Calculated properties

Task: estimate the r2SCAN result for orthorhombic YMgCo2Ni2 [Imm2].
Answer: hull distance 29 meV per atom, E_coh 4.29 eV atom⁻¹, N(EF) 0.43 per eV per atom, bare electronic specific heat coefficient γ 6.06 mJ/(mol K²) and crystallographic density Dx 6.74 g/cm³

Q: What does r2SCAN give for orthorhombic LaMg4Cu [Pmma]?
A: The hull distance is 16 meV per atom, the E_coh is 2.57 eV atom⁻¹, the N(EF) is 0.56 per eV per atom, the bare electronic specific heat coefficient γ is 7.92 mJ/(mol K²) and the crystallographic density Dx is 3.54 g/cm³.

Task: estimate the r2SCAN result for rhombohedral HfV6Sn4 [R-3m].
Answer: hull distance 55 meV per atom, E_coh 4.48 eV atom⁻¹, N(EF) 0.43 per eV per atom, bare electronic specific heat coefficient γ 11.1 mJ/(mol K²), crystallographic density Dx 8.38 g/cm³ and heat of formation with spin-orbit effects included -0.166 eV atom⁻¹

Task: estimate the r2SCAN result for tetragonal Sc8SnS4 [I4/m].
Answer: hull distance 105 meV per atom, E_coh 5.00 eV atom⁻¹, N(EF) 0.42 per eV per atom, bare electronic specific heat coefficient γ 12.9 mJ/(mol K²), crystallographic density Dx 3.76 g/cm³ and heat of formation with spin-orbit effects included -1.357 eV atom⁻¹

Q: What does r2SCAN give for rhombohedral Hf2PdZn16 [R3m]?
A: The hull distance is 23 meV per atom, the E_coh is 2.31 eV atom⁻¹, the N(EF) is 0.27 per eV per atom, the bare electronic specific heat coefficient γ is 12.2 mJ/(mol K²), the crystallographic density Dx is 9.05 g/cm³ and the heat of formation with spin-orbit effects included is -0.187 eV atom⁻¹.

Q: What does r2SCAN give for tetragonal HfTi5In2 [I4/mmm]?
A: The hull distance is 79 meV per atom, the E_coh is 4.44 eV atom⁻¹, the N(EF) is 0.73 per eV per atom, the bare electronic specific heat coefficient γ is 13.68 mJ/(mol K²), the crystallographic density Dx is 7.10 g/cm³ and the heat of formation with spin-orbit effects included is -0.120 eV atom⁻¹.

Q: What does r2SCAN give for tetragonal ScNbZn6 [P4/mmm]?
A: The hull distance is 58 meV per atom, the E_coh is 2.63 eV atom⁻¹, the N(EF) is 0.49 per eV per atom, the bare electronic specific heat coefficient γ is 9.20 mJ/(mol K²) and the crystallographic density Dx is 7.07 g/cm³.

Task: estimate the r²SCAN+rVV10 result for trigonal Rb3Ag2PdBr9 [P-3m1].
Answer: hull distance 8 meV per atom, E_coh 2.85 eV atom⁻¹, N(EF) 0.22 per eV per atom, bare electronic specific heat coefficient γ 8.0 mJ/(mol K²) and crystallographic density Dx 4.85 g/cm³

Task: estimate the r2SCAN result for monoclinic PdSe2Br [P2/m].
Answer: hull distance 0.0 meV per atom, E_coh 2.95 eV atom⁻¹, N(EF) 0.18 per eV per atom, bare electronic specific heat coefficient γ 1.76 mJ/(mol K²) and crystallographic density Dx 6.18 g/cm³

Q: What does r2SCAN give for Cu4AuBi [F-43m]?
A: The hull distance is 151 meV per atom, the E_coh is 3.42 eV atom⁻¹, the N(EF) is 0.24 per eV per atom, the bare electronic specific heat coefficient γ is 3.36 mJ/(mol K²), the crystallographic density Dx is 12.18 g/cm³ and the heat of formation with spin-orbit effects included is 0.156 eV atom⁻¹.

Task: estimate the r2SCAN result for Hf3ZrPd2 [P4mm].
Answer: hull distance 0.0 meV per atom, E_coh 6.01 eV atom⁻¹, N(EF) 0.58 per eV per atom, bare electronic specific heat coefficient γ 8.22 mJ/(mol K²), crystallographic density Dx 11.94 g/cm³ and heat of formation with spin-orbit effects included -0.511 eV atom⁻¹

Task: estimate the r2SCAN result for rhombohedral Pd4GaAl3 [R-3m].
Answer: hull distance 51 meV per atom, E_coh 4.56 eV atom⁻¹, N(EF) 0.30 per eV per atom, bare electronic specific heat coefficient γ 5.60 mJ/(mol K²) and crystallographic density Dx 8.39 g/cm³

Task: estimate the r2SCAN result for tetragonal VWMn2 [P4/mmm].
Answer: hull distance 157 meV per atom, E_coh 4.74 eV atom⁻¹, N(EF) 0.77 per eV per atom, bare electronic specific heat coefficient γ 7.28 mJ/(mol K²), crystallographic density Dx 10.66 g/cm³ and heat of formation with spin-orbit effects included 0.039 eV atom⁻¹

Q: What does r2SCAN give for triclinic Ni4Pt7 [P-1]?
A: The hull distance is 41 meV per atom, the E_coh is 5.39 eV atom⁻¹, the N(EF) is 0.83 per eV per atom, the bare electronic specific heat coefficient γ is 21.7 mJ/(mol K²), the crystallographic density Dx is 17.36 g/cm³ and the heat of formation with spin-orbit effects included is -0.075 eV atom⁻¹.

Q: What does r²SCAN+rVV10 give for monoclinic K2SnAsO [P21/m]?
A: The hull distance is 94 meV per atom, the E_coh is 3.24 eV atom⁻¹, the N(EF) is 0.08 per eV per atom, the bare electronic specific heat coefficient γ is 0.90 mJ/(mol K²), the crystallographic density Dx is 3.77 g/cm³ and the heat of formation with spin-orbit effects included is -0.992 eV atom⁻¹.

Q: What does r2SCAN give for rhombohedral ZrAl8C7 [R-3m]?
A: The hull distance is 11 meV per atom, the E_coh is 5.80 eV atom⁻¹, the N(EF) is 0.06 per eV per atom, the bare electronic specific heat coefficient γ is 2.2 mJ/(mol K²) and the crystallographic density Dx is 3.48 g/cm³.

Q: What does r2SCAN give for cubic ScIrSb [F-43m]?
A: The hull distance is 0.0 meV per atom, the E_coh is 5.54 eV atom⁻¹, the N(EF) is 0.82 per eV per atom, the bare electronic specific heat coefficient γ is 5.79 mJ/(mol K²), the crystallographic density Dx is 9.49 g/cm³ and the heat of formation with spin-orbit effects included is -0.957 eV atom⁻¹.

Q: What does r2SCAN give for Sc2Co3Pd [P63/mmc]?
A: The hull distance is 32 meV per atom, the E_coh is 4.80 eV atom⁻¹, the N(EF) is 0.42 per eV per atom, the bare electronic specific heat coefficient γ is 5.94 mJ/(mol K²) and the crystallographic density Dx is 7.03 g/cm³.

Q: What does r2SCAN give for cubic BaInO3 [Pm-3m]?
A: The hull distance is 140 meV per atom, the E_coh is 4.60 eV atom⁻¹, the N(EF) is 0.61 per eV per atom, the bare electronic specific heat coefficient γ is 7.15 mJ/(mol K²) and the crystallographic density Dx is 6.58 g/cm³.

Task: estimate the r2SCAN result for orthorhombic La3Ag3Al8 [Immm].
Answer: hull distance 56 meV per atom, E_coh 3.92 eV atom⁻¹, N(EF) 0.23 per eV per atom, bare electronic specific heat coefficient γ 7.7 mJ/(mol K²) and crystallographic density Dx 5.39 g/cm³

Task: estimate the r2SCAN result for tetragonal La2RuIr3Si4 [P-4m2].
Answer: hull distance 0.0 meV per atom, E_coh 6.51 eV atom⁻¹, N(EF) 0.29 per eV per atom, bare electronic specific heat coefficient γ 6.8 mJ/(mol K²), crystallographic density Dx 10.03 g/cm³ and heat of formation with spin-orbit effects included -1.084 eV atom⁻¹

Task: estimate the r2SCAN result for Y2Ni4RhAs3 [P-4m2].
Answer: hull distance 97 meV per atom, E_coh 4.85 eV atom⁻¹, N(EF) 0.77 per eV per atom, bare electronic specific heat coefficient γ 18.3 mJ/(mol K²) and crystallographic density Dx 7.87 g/cm³

Task: estimate the r2SCAN result for tetragonal Ni15ZnAl4 [P4/mmm].
Answer: hull distance 5 meV per atom, E_coh 4.64 eV atom⁻¹, N(EF) 0.52 per eV per atom, bare electronic specific heat coefficient γ 24.6 mJ/(mol K²) and crystallographic density Dx 7.97 g/cm³

Q: What does r2SCAN give for tetragonal Ba2MnPt4Ga3 [P-4m2]?
A: The hull distance is 68 meV per atom, the E_coh is 4.67 eV atom⁻¹, the N(EF) is 0.44 per eV per atom, the bare electronic specific heat coefficient γ is 10.4 mJ/(mol K²), the crystallographic density Dx is 10.37 g/cm³ and the heat of formation with spin-orbit effects included is -0.790 eV atom⁻¹.